DFT results

* Ni2Ti5Zn4 [Pbam]: r2SCAN meta-GGA unit cell volume 319.7 Å³, number of formula units Z 2
* Ga2N5Sc3 [I-4m2]: optPBE-vdW volume of the conventional unit cell 270.9 Å³, number of atoms in the cell 20
* Ge3Sn [R3m]: SevenNet-0 (machine-learned potential) cell volume V (hexagonal axes) 323.0 Å³, number of atoms in the cell 12
* CaCoO10Si4 [P4/ncc]: r2SCAN+U volume of the unit cell (64 atoms) 823.0 Å³